Crystal  Symmetry  Case  Theory  Remark  Result
orthorhombic calcium dihydride  -  Fe$_{\mathrm{Ca}}$ defect  r2SCAN with HSE06 band edges  further charges may be stable  zero-phonon line (ZPL) for electron capture at q = +1 2.06 eV; relaxation energy E$_{rel}$ (electron capture, initial charge +1) 0.72 eV; average vibrational quantum for electron capture by a centre of charge +1 115 meV; lower-bound Huang-Rhys factor for capture of an electron by the defect with charge +1 6.3; classical energy barrier to non-radiative electron capture by the defect in charge state +1 0.63 eV; E$_{em}$ (radiative e⁻ capture, initial charge +1) 1.34 eV
InGa$_{2}$As$_{3}$  Cc, no. 9  As$_{\mathrm{i}}$ defect  r2SCAN+rVV10 with HSE06 band edges  -  0–0 transition energy for hole capture starting from charge state 0 0.66 eV; relaxation energy for hole capture in charge state 0 0.49 eV; mean energy of the phonons coupled to hole capture by a centre of charge 0 11 meV; lower bound on the Huang–Rhys factor S for hole capture in charge state 0 44.3; ΔE$_{b}$ (classical, nonradiative hole capture, q = 0) 0.02 eV
2H-molybdenum(IV) sulfide  -  Cl$_{\mathrm{S}}$ defect  r2SCAN+rVV10 with HSE06 band edges  -  0–0 transition energy for hole capture starting from charge state 0 0.97 eV; relaxation energy for hole capture in charge state 0 0.18 eV; mean energy of the phonons coupled to hole capture by a centre of charge 0 29 meV; lower bound on the Huang–Rhys factor S for hole capture in charge state 0 6.0; ΔE$_{b}$ (classical, nonradiative hole capture, q = 0) 0.90 eV; vertical emission energy for radiative hole capture by the 0 state 0.80 eV
InAsS$_{4}$  I$\bar{4}$, no. 82  v$_{\mathrm{As}}$ defect  r2SCAN+rVV10 with HSE06 band edges  further charges may be stable  zero-phonon line (ZPL) for electron capture at q = 0 1.52 eV; relaxation energy E$_{rel}$ (electron capture, initial charge 0) 0.65 eV; average vibrational quantum for electron capture by a centre of charge 0 31 meV; lower-bound Huang-Rhys factor for capture of an electron by the defect with charge 0 21.3; classical energy barrier to non-radiative electron capture by the defect in charge state 0 0.30 eV; E$_{em}$ (radiative e⁻ capture, initial charge 0) 0.88 eV
olivine-type Mg$_{2}$GeS$_{4}$  -  Ge$_{\mathrm{i}}$ defect  r2SCAN with HSE06 band edges  further charges may be stable  0–0 transition energy for hole capture starting from charge state 0 2.12 eV; relaxation energy for hole capture in charge state 0 1.02 eV; vertical emission energy for radiative hole capture by the 0 state 1.10 eV; emission FWHM at 300 K for hole capture in charge state 0 0.55 eV
Cd$_{3}$BeTe$_{4}$  P$\bar{4}$3m, no. 215  Te$_{\mathrm{i}}$ defect  r2SCAN+rVV10 with HSE06 band edges  -  0–0 transition energy for hole capture starting from charge state -2 1.28 eV; relaxation energy for hole capture in charge state -2 0.23 eV; mean energy of the phonons coupled to hole capture by a centre of charge -2 19 meV; ΔE$_{b}$ (classical, nonradiative hole capture, q = -2) 1.18 eV; vertical emission energy for radiative hole capture by the -2 state 1.05 eV; emission FWHM at 300 K for hole capture in charge state -2 0.26 eV
SiAs$_{4}$Se$_{8}$  F$\bar{4}$3m, no. 216  Sn$_{\mathrm{As}}$ defect  r2SCAN+rVV10 with HSE06 band edges  -  0–0 transition energy for hole capture starting from charge state -1 0.71 eV; relaxation energy for hole capture in charge state -1 0.21 eV; mean energy of the phonons coupled to hole capture by a centre of charge -1 23 meV; lower bound on the Huang–Rhys factor S for hole capture in charge state -1 9.0; ΔE$_{b}$ (classical, nonradiative hole capture, q = -1) 0.30 eV; vertical emission energy for radiative hole capture by the -1 state 0.50 eV
zinc(II) bromide (ZnBr$_{2}$)  I4$_{1}$/acd, no. 142  O$_{\mathrm{Br}}$ defect, crystallographic site 16d, x/a = 0, y/b = 0.25, z/c = 0.0  r2SCAN+rVV10 with HSE06 band edges  -  zero-phonon line (ZPL) for electron capture at q = 0 2.62 eV; relaxation energy E$_{rel}$ (electron capture, initial charge 0) 0.61 eV; average vibrational quantum for electron capture by a centre of charge 0 31 meV; E$_{em}$ (radiative e⁻ capture, initial charge 0) 2.01 eV
Be2SeS  I-42d  interstitial H  r2SCAN with HSE06 band edges  -  zero-phonon line (ZPL) for electron capture at q = 0 2.28 eV; relaxation energy E$_{rel}$ (electron capture, initial charge 0) 1.18 eV; average vibrational quantum for electron capture by a centre of charge 0 40 meV; lower-bound Huang-Rhys factor for capture of an electron by the defect with charge 0 29.2; classical energy barrier to non-radiative electron capture by the defect in charge state 0 0.26 eV; E$_{em}$ (radiative e⁻ capture, initial charge 0) 1.10 eV
Ruddlesden–Popper Sr$_{3}$Ti$_{2}$O$_{7}$  -  Ti$_{\mathrm{Sr}}$ defect, 4e (0, 0, 0.18)  r2SCAN with HSE06 band edges  further charges may be stable  0–0 transition energy for hole capture starting from charge state +1 3.13 eV; relaxation energy for hole capture in charge state +1 1.15 eV; mean energy of the phonons coupled to hole capture by a centre of charge +1 55 meV; lower bound on the Huang–Rhys factor S for hole capture in charge state +1 20.8; ΔE$_{b}$ (classical, nonradiative hole capture, q = +1) 0.85 eV; vertical emission energy for radiative hole capture by the +1 state 1.98 eV
Be$_{4}$Te$_{3}$Se  P$\bar{4}$m2, no. 115  Be$_{\mathrm{i}}$ defect  r2SCAN with HSE06 band edges  further charges may be stable  0–0 transition energy for hole capture starting from charge state +1 1.36 eV; relaxation energy for hole capture in charge state +1 0.36 eV; vertical emission energy for radiative hole capture by the +1 state 1.00 eV; emission FWHM at 300 K for hole capture in charge state +1 0.34 eV
calcite-type indium(III) borate  -  N$_{\mathrm{O}}$ defect  r2SCAN with HSE06 band edges  -  0–0 transition energy for hole capture starting from charge state -1 2.85 eV; relaxation energy for hole capture in charge state -1 1.01 eV; mean energy of the phonons coupled to hole capture by a centre of charge -1 89 meV; lower bound on the Huang–Rhys factor S for hole capture in charge state -1 11.4; vertical emission energy for radiative hole capture by the -1 state 1.84 eV
Ca$_{2}$ZrO$_{4}$  Pbam, no. 55  v$_{\mathrm{Ca}}$ defect  r2SCAN with HSE06 band edges  further charges may be stable  zero-phonon line (ZPL) for electron capture at q = -1 4.27 eV; relaxation energy E$_{rel}$ (electron capture, initial charge -1) 1.19 eV; average vibrational quantum for electron capture by a centre of charge -1 52 meV; lower-bound Huang-Rhys factor for capture of an electron by the defect with charge -1 23.0; classical energy barrier to non-radiative electron capture by the defect in charge state -1 1.98 eV; E$_{em}$ (radiative e⁻ capture, initial charge -1) 3.07 eV
Sr$_{2}$RhSbO$_{6}$  P2$_{1}$/c, no. 14  v$_{\mathrm{Rh}}$ defect  r2SCAN with HSE06 band edges  further charges may be stable  zero-phonon line (ZPL) for electron capture at q = -2 1.29 eV; relaxation energy E$_{rel}$ (electron capture, initial charge -2) 0.49 eV; average vibrational quantum for electron capture by a centre of charge -2 72 meV; lower-bound Huang-Rhys factor for capture of an electron by the defect with charge -2 6.8; classical energy barrier to non-radiative electron capture by the defect in charge state -2 0.32 eV; E$_{em}$ (radiative e⁻ capture, initial charge -2) 0.80 eV
Mg$_{4}$Nb$_{2}$O$_{9}$  P$\bar{3}$c1, no. 165  v$_{\mathrm{O}}$ defect, 6f site at (0.29, 0, 0.25)  r2SCAN with HSE06 band edges  further charges may be stable  0–0 transition energy for hole capture starting from charge state +1 3.13 eV; relaxation energy for hole capture in charge state +1 1.19 eV; mean energy of the phonons coupled to hole capture by a centre of charge +1 60 meV; lower bound on the Huang–Rhys factor S for hole capture in charge state +1 19.6; ΔE$_{b}$ (classical, nonradiative hole capture, q = +1) 0.80 eV; vertical emission energy for radiative hole capture by the +1 state 1.95 eV
Ba$_{2}$BiInS$_{5}$  Cmc2$_{1}$, no. 36  Bi$_{\mathrm{Ba}}$ defect, crystallographic site 4a located at 0, 0.11, 0  r2SCAN+rVV10 with HSE06 band edges  -  0–0 transition energy for hole capture starting from charge state 0 1.91 eV; relaxation energy for hole capture in charge state 0 0.43 eV; mean energy of the phonons coupled to hole capture by a centre of charge 0 22 meV; lower bound on the Huang–Rhys factor S for hole capture in charge state 0 19.6; ΔE$_{b}$ (classical, nonradiative hole capture, q = 0) 1.27 eV; vertical emission energy for radiative hole capture by the 0 state 1.48 eV
Ca$_{2}$BiO$_{2}$(AsO$_{4}$)  Cmc2$_{1}$, no. 36  N$_{\mathrm{O}}$ defect, crystallographic site 4a located at 0, 0.18, 0.76  r2SCAN with HSE06 band edges  -  zero-phonon line (ZPL) for electron capture at q = 0 2.76 eV; relaxation energy E$_{rel}$ (electron capture, initial charge 0) 0.90 eV; average vibrational quantum for electron capture by a centre of charge 0 61 meV; lower-bound Huang-Rhys factor for capture of an electron by the defect with charge 0 14.7; classical energy barrier to non-radiative electron capture by the defect in charge state 0 0.97 eV; E$_{em}$ (radiative e⁻ capture, initial charge 0) 1.86 eV
B-tantalum(V) oxide  -  As$_{\mathrm{Ta}}$ defect  DFT-HSE06  -  zero-phonon line (ZPL) for electron capture at q = +1 3.84 eV; relaxation energy E$_{rel}$ (electron capture, initial charge +1) 1.61 eV; average vibrational quantum for electron capture by a centre of charge +1 54 meV; lower-bound Huang-Rhys factor for capture of an electron by the defect with charge +1 29.7; classical energy barrier to non-radiative electron capture by the defect in charge state +1 0.78 eV; E$_{em}$ (radiative e⁻ capture, initial charge +1) 2.23 eV
Ga$_{2}$SiSe  I$\bar{4}$2d, no. 122  Ni$_{\mathrm{Ga}}$ defect  r2SCAN with HSE06 band edges  further charges may be stable  zero-phonon line (ZPL) for electron capture at q = 0 0.97 eV; relaxation energy E$_{rel}$ (electron capture, initial charge 0) 0.16 eV; average vibrational quantum for electron capture by a centre of charge 0 24 meV; lower-bound Huang-Rhys factor for capture of an electron by the defect with charge 0 6.9; classical energy barrier to non-radiative electron capture by the defect in charge state 0 0.99 eV; E$_{em}$ (radiative e⁻ capture, initial charge 0) 0.81 eV
Si2ON2  Cmc21  S on O's site  r2SCAN with HSE06 band edges  -  0–0 transition energy for hole capture starting from charge state -2 5.49 eV; relaxation energy for hole capture in charge state -2 1.66 eV; mean energy of the phonons coupled to hole capture by a centre of charge -2 55 meV; ΔE$_{b}$ (classical, nonradiative hole capture, q = -2) 2.22 eV; vertical emission energy for radiative hole capture by the -2 state 3.83 eV; emission FWHM at 300 K for hole capture in charge state -2 0.80 eV
corundum-type Mg4Ta2O9  P-3c1  Ta on Mg's site, site 4d at 1/3 2/3 0.31  DD-RSH-CAM  -  0–0 transition energy for hole capture starting from charge state +2 5.16 eV; relaxation energy for hole capture in charge state +2 1.38 eV; mean energy of the phonons coupled to hole capture by a centre of charge +2 80 meV; lower bound on the Huang–Rhys factor S for hole capture in charge state +2 17.2; ΔE$_{b}$ (classical, nonradiative hole capture, q = +2) 2.59 eV; vertical emission energy for radiative hole capture by the +2 state 3.78 eV
Tm3B5O12  Pmna  N on O's site, site 4g at 0.25 0.34 0.25  r2SCAN with HSE06 band edges  further charges may be stable  zero-phonon line (ZPL) for electron capture at q = 0 5.13 eV; relaxation energy E$_{rel}$ (electron capture, initial charge 0) 1.13 eV; average vibrational quantum for electron capture by a centre of charge 0 103 meV; lower-bound Huang-Rhys factor for capture of an electron by the defect with charge 0 10.9; classical energy barrier to non-radiative electron capture by the defect in charge state 0 3.53 eV; E$_{em}$ (radiative e⁻ capture, initial charge 0) 4.00 eV
perchloronaphthalene (C$_{10}$Cl$_{8}$)  P2$_{1}$/c, no. 14  S$_{\mathrm{Cl}}$ defect, 4e (0.47, 0.5, 0.16)  r2SCAN+rVV10 with HSE06 band edges  -  0–0 transition energy for hole capture starting from charge state -1 1.70 eV; relaxation energy for hole capture in charge state -1 0.07 eV; vertical emission energy for radiative hole capture by the -1 state 1.63 eV; emission FWHM at 300 K for hole capture in charge state -1 0.15 eV
MgCd4S5  I-4  Li on Cd's site  r2SCAN+rVV10 with HSE06 band edges  -  zero-phonon line (ZPL) for electron capture at q = 0 2.10 eV; relaxation energy E$_{rel}$ (electron capture, initial charge 0) 0.59 eV; average vibrational quantum for electron capture by a centre of charge 0 22 meV; lower-bound Huang-Rhys factor for capture of an electron by the defect with charge 0 26.9; classical energy barrier to non-radiative electron capture by the defect in charge state 0 0.95 eV; E$_{em}$ (radiative e⁻ capture, initial charge 0) 1.50 eV
Rb$_{2}$AgAs$_{3}$Se$_{6}$  P2$_{1}$/c, no. 14  F$_{\mathrm{Se}}$ defect, 4e (0.09, 0.24, 0.05)  r2SCAN+rVV10 with HSE06 band edges  -  zero-phonon line (ZPL) for electron capture at q = 0 1.10 eV; relaxation energy E$_{rel}$ (electron capture, initial charge 0) 0.57 eV; average vibrational quantum for electron capture by a centre of charge 0 20 meV; lower-bound Huang-Rhys factor for capture of an electron by the defect with charge 0 27.8; classical energy barrier to non-radiative electron capture by the defect in charge state 0 0.12 eV; E$_{em}$ (radiative e⁻ capture, initial charge 0) 0.53 eV
La$_{2}$Ta$_{3}$O$_{8}$S$_{2}$  Pnnm, no. 58  C$_{\mathrm{O}}$ defect, 4g site at (0.13, 0.55, 0)  r2SCAN with HSE06 band edges  further charges may be stable  zero-phonon line (ZPL) for electron capture at q = -1 1.02 eV; relaxation energy E$_{rel}$ (electron capture, initial charge -1) 0.47 eV; average vibrational quantum for electron capture by a centre of charge -1 39 meV; lower-bound Huang-Rhys factor for capture of an electron by the defect with charge -1 12.2; classical energy barrier to non-radiative electron capture by the defect in charge state -1 0.16 eV; E$_{em}$ (radiative e⁻ capture, initial charge -1) 0.55 eV
cation-ordered rocksalt trilithium niobate  -  Cl$_{\mathrm{O}}$ defect, 24g site at (0.12, 0.12, 0.64)  r2SCAN with HSE06 band edges  -  0–0 transition energy for hole capture starting from charge state 0 4.45 eV; relaxation energy for hole capture in charge state 0 1.16 eV; mean energy of the phonons coupled to hole capture by a centre of charge 0 70 meV; lower bound on the Huang–Rhys factor S for hole capture in charge state 0 16.5; vertical emission energy for radiative hole capture by the 0 state 3.28 eV
alpha-neodymium metaborate  -  C$_{\mathrm{O}}$ defect, at (0.1, 0.31, 0.99), Wyckoff 8f  r2SCAN with HSE06 band edges  further charges may be stable  0–0 transition energy for hole capture starting from charge state -2 4.09 eV; relaxation energy for hole capture in charge state -2 1.11 eV; mean energy of the phonons coupled to hole capture by a centre of charge -2 110 meV; lower bound on the Huang–Rhys factor S for hole capture in charge state -2 10.0; ΔE$_{b}$ (classical, nonradiative hole capture, q = -2) 2.01 eV; vertical emission energy for radiative hole capture by the -2 state 2.98 eV
Ba3Sr4O7  Immm  K on Ba's site, site 4i at 0 0 0.15  r2SCAN with HSE06 band edges  further charges may be stable  zero-phonon line (ZPL) for electron capture at q = 0 3.29 eV; relaxation energy E$_{rel}$ (electron capture, initial charge 0) 0.76 eV; average vibrational quantum for electron capture by a centre of charge 0 41 meV; lower-bound Huang-Rhys factor for capture of an electron by the defect with charge 0 18.5; classical energy barrier to non-radiative electron capture by the defect in charge state 0 2.11 eV; E$_{em}$ (radiative e⁻ capture, initial charge 0) 2.53 eV
IGZO (ZnInGaO$_{4}$)  R3m, no. 160  v$_{\mathrm{Zn}}$ defect  DFT-HSE06  further charges may be stable  zero-phonon line (ZPL) for electron capture at q = -1 1.52 eV; relaxation energy E$_{rel}$ (electron capture, initial charge -1) 1.14 eV; average vibrational quantum for electron capture by a centre of charge -1 48 meV; lower-bound Huang-Rhys factor for capture of an electron by the defect with charge -1 23.9; classical energy barrier to non-radiative electron capture by the defect in charge state -1 0.03 eV
wurtzite gallium mononitride  P6$_{3}$mc, no. 186  W$_{\mathrm{Ga}}$ defect  r2SCAN with HSE06 band edges  further charges may be stable  zero-phonon line (ZPL) for electron capture at q = +3 1.70 eV; relaxation energy E$_{rel}$ (electron capture, initial charge +3) 0.50 eV; average vibrational quantum for electron capture by a centre of charge +3 86 meV; lower-bound Huang-Rhys factor for capture of an electron by the defect with charge +3 5.9; classical energy barrier to non-radiative electron capture by the defect in charge state +3 0.71 eV; E$_{em}$ (radiative e⁻ capture, initial charge +3) 1.20 eV
B-niobia  -  W$_{\mathrm{Nb}}$ defect  DFT-HSE06  further charges may be stable  0–0 transition energy for hole capture starting from charge state 0 3.53 eV; relaxation energy for hole capture in charge state 0 0.73 eV; mean energy of the phonons coupled to hole capture by a centre of charge 0 91 meV; lower bound on the Huang–Rhys factor S for hole capture in charge state 0 8.0; ΔE$_{b}$ (classical, nonradiative hole capture, q = 0) 2.71 eV; vertical emission energy for radiative hole capture by the 0 state 2.80 eV